Simulation summary

wurtzite gallium nitride (P6₃mc, #186), Ca_Ga–Ca_Ga complex / HSE06 hybrid DFT (remark: the host may rearrange around Ca_Ga–Ca_Ga(+1)) / (+/-) defect level above the top of the valence band 0.52 eV / (+/-) defect level below the bottom of the conduction band 2.68 eV
V₃₂N₃ (vanadium nitride) (P2/m, #10), (203) surface plane / r2SCAN meta-GGA / γ_surf 2.8 J/m^2
BaCuBiSe₃ (barium copper bismuth selenide) (P2₁/m, #11), (010) surface plane, 8.3-Å-thick slab / AM05 (remark: doubtful: it includes the strain energy of another functional's geometry) / γ_surf 0.5 J/m^2
Tl₂RhW₃O₁₂ (thallium rhodium tungsten oxide) (C2/m, #12) / r2SCAN meta-GGA / magnetisation μ_0M 0.043 T / spin polarization at the Fermi level -100 %